First-principles data

Formula & Symmetry & Theory & Remark & Result \\
\hline
Sr$_{5}$MnFe$_{4}$O$_{10}$ & Fmmm & r2SCAN+U & - & magnetic moment per formula unit 4.0 μB \\
MgAl$_{2}$SiAs$_{4}$ & I$\bar{4}$ & HSE06 & - & net moment 0.00 μB/formula unit \\
WCo$_{5}$Pd$_{2}$ & Fmmm & r2SCAN-L & another spin order may be lower & net moment 5.71 μB per formula unit \\
Nb2RuCo & P4/mmm & PBEsol & not the ground state; doubtful & net magnetic moment 1.52 μB per formula unit \\
Cr$_{3}$Si$_{5}$B & C2 & r2SCAN & the magnetic order is undecided & total spin moment per formula unit 0.98 μB \\
Heusler VCo$_{2}$Si & - & r2SCAN & - & magnetic moment 3.0 μB/formula unit \\
Zr$_{5}$CdPb$_{3}$ & P6$_{3}$/mcm & r2SCAN & - & net magnetic moment per formula unit 0.00 μB \\
Pb$_{12}$Bi$_{2}$Se$_{15}$ & R$\bar{3}$m & r2SCAN+rVV10 & - & net moment per formula unit 0.00 μB \\